DFT results

Crystal  Symmetry  Method  Remark  Result
Gd2 P4 Y3  C2/m  r2SCAN  -  largest atomic moment 7.05 μB; magnetisation 0.00 T; size of the spin polarisation at Fermi level 0.0 %; lead of parallel spins over the best other order -23 meV per magnetic atom
ruthenarsenite (RuAs)  -  PBE  -  largest atomic moment 0.09 μB; magnetisation 0.04 T; size of the spin polarisation at Fermi level 5 %; lead of parallel spins over the best other order 0.0 meV per magnetic atom
Cr1 F3 Rb1  I4/mcm  PBE  -  largest atomic moment 3.02 μB; magnetisation 0.00 T; lead of parallel spins over the best other order -15 meV per magnetic atom
Cr1 S1 Sb1  P2$_1$3  r2SCAN  -  largest atomic moment 2.92 μB; magnetisation 0.58 T; lead of parallel spins over the best other order 37 meV per magnetic atom
B1 Ni4 U1  P6/mmm  r2SCAN  the magnetic order is undecided  largest atomic moment 1.99 μB; magnetisation 0.27 T; size of the spin polarisation at Fermi level 0.0 %; lead of parallel spins over the best other order 0.0 meV per magnetic atom
LaBeSi  P-6m2  r2SCAN  -  largest atomic moment 0.20 μB; magnetisation 0.14 T; size of the spin polarisation at Fermi level 28 %; lead of parallel spins over the best other order 66 meV per magnetic atom
Mo18 O49  P2/m  r2SCAN+U  the magnetic order is undecided  largest atomic moment 0.76 μB; magnetisation 0.06 T; size of the spin polarisation at Fermi level 27 %
Mg2 Ni2 Ti1  P4/mmm  r2SCAN  -  largest atomic moment 0.67 μB; magnetisation 0.00 T; size of the spin polarisation at Fermi level 0.0 %; lead of parallel spins over the best other order -36.5 meV per magnetic atom